Calculated properties

Compound & Space group & Functional & Vibrational free energy at 50 K [meV per atom] & Vibrational free energy at 100 K [meV per atom] & Vibrational free energy at 200 K [meV per atom] & Vibrational free energy at 298 K [meV per atom] & Vibrational free energy at 600 K [meV per atom] & Vibrational free energy at 1000 K [meV per atom] \\
\hline
15R-ZnS & R3m & r2SCAN meta-GGA & 39 & 36 & 21 & -5 & -125 & -342 \\
SrLaMgRuO6 & Pc & r2SCAN meta-GGA & 61 & 60 & 50 & 32 & -59 & -236 \\
SrScSi4N7 & P63mc & r2SCAN meta-GGA & 97 & 96 & 91 & 81 & 19 & -114 \\
Ag2CdSnSe2S2 & Fmm2 & r2SCAN+rVV10 & 25 & 17 & -10 & -49 & -210 & -483 \\
Cu3Mo2O9 & P-1 & r2SCAN meta-GGA & 68 & 66 & 54 & 35 & -60 & -240 \\
K2NiF4-type SrLaCoO4 & I4mm & r2SCAN+U & 58 & 56 & 46 & 28 & -65 & -245 \\
SrCu3Mn4O12 & Im-3 & r2SCAN+U & 70 & 69 & 63 & 50 & -27 & -183 \\
Zn2(SeO3)F2 & Pnma & r2SCAN meta-GGA & 58 & 56 & 45 & 26 & -71 & -256 \\
TiGeO4 & Cmmm & r2SCAN meta-GGA & 78 & 77 & 71 & 59 & -11 & -159 \\
Ir3Si2 & P-3m1 & r2SCAN meta-GGA & 42 & 39 & 24 & -1 & -117 & -330 \\
K2Li3FeO4 & P21/c & r2SCAN+U & 62 & 60 & 51 & 33 & -57 & -232 \\
Ge2O3 & R-3 & r2SCAN+rVV10 & 71 & 70 & 62 & 48 & -32 & -193 \\
KLaP2S6 & P21/c & r2SCAN meta-GGA & 45 & 42 & 25 & -1 & -120 & -336 \\
RuIr3O8 & Immm & r2SCAN meta-GGA & 81 & 80 & 74 & 62 & -9 & -156 \\
Mg3NiO4 & Cmmm & r2SCAN+U & 71 & 71 & 66 & 54 & -17 & -166 \\
FeCr2O4 (ferrous chromite) & I41/amd & r2SCAN+U & 73 & 73 & 66 & 54 & -20 & -173 \\